Simulation summary

At the r2SCAN+rVV10 level, P4132 Mo3Al2C(100) on Fm-3m TaN(100) shows a work of separation per unit area of 3.70 J/m2, a minimum interfacial distance of 2.03 angstrom and a V_CPD of 1.16 eV.